First-principles data

CrMg2F6 (P4_2/mnm); r²SCAN+U (remark: has imaginary modes); maximum imaginary frequency in the phonon spectrum (given as negative) -96 cm^-1; phonon cutoff frequency 600 cm^-1; ω_LO,max at Γ 600 cm^-1
RhAg3F6 (C2/m); r²SCAN (remark: has imaginary modes); maximum imaginary frequency in the phonon spectrum (given as negative) -49 cm^-1; phonon cutoff frequency 553 cm^-1; ω_LO,max at Γ 553 cm^-1
LaP3O9·3H2O (P-6); r²SCAN (remark: has imaginary modes); maximum imaginary frequency in the phonon spectrum (given as negative) -40 cm^-1; phonon cutoff frequency 3739 cm^-1; ω_LO,max at Γ 3739 cm^-1
CaPS4 (P-1); r²SCAN+rVV10 (remark: has imaginary modes); maximum imaginary frequency in the phonon spectrum (given as negative) -24 cm^-1; phonon cutoff frequency 651 cm^-1; ω_LO,max at Γ 651 cm^-1
ZrSe5 (Cmcm); r²SCAN+rVV10 (remark: has imaginary modes); maximum imaginary frequency in the phonon spectrum (given as negative) -14 cm^-1
Sr3Co2NbO9 (C2); r²SCAN+U (remark: has imaginary modes); maximum imaginary frequency in the phonon spectrum (given as negative) -209 cm^-1
GeSiF6 (Fmmm); r²SCAN+rVV10 (remark: has imaginary modes); maximum imaginary frequency in the phonon spectrum (given as negative) -125 cm^-1; phonon cutoff frequency 841 cm^-1; ω_LO,max at Γ 841 cm^-1
CsPbVS4 (P21/m); r²SCAN+rVV10 (remark: has imaginary modes); maximum imaginary frequency in the phonon spectrum (given as negative) -35 cm^-1; phonon cutoff frequency 517 cm^-1; ω_LO,max at Γ 517 cm^-1
Ir4Ca3Ge13 (Pm-3n); r²SCAN (remark: has imaginary modes); maximum imaginary frequency in the phonon spectrum (given as negative) -98 cm^-1; phonon cutoff frequency 271 cm^-1
FeCl2 (C2/m); r²SCAN+U+rVV10 (remark: has imaginary modes); maximum imaginary frequency in the phonon spectrum (given as negative) -179 cm^-1; phonon cutoff frequency 299 cm^-1; ω_LO,max at Γ 295 cm^-1
NbSr2O3N (Cmcm); r²SCAN (remark: has imaginary modes); maximum imaginary frequency in the phonon spectrum (given as negative) -131 cm^-1; phonon cutoff frequency 990 cm^-1; ω_LO,max at Γ 990 cm^-1
Ca3ZnO4 (Cmmm); r²SCAN (remark: has imaginary modes); maximum imaginary frequency in the phonon spectrum (given as negative) -41 cm^-1; phonon cutoff frequency 577 cm^-1; ω_LO,max at Γ 577 cm^-1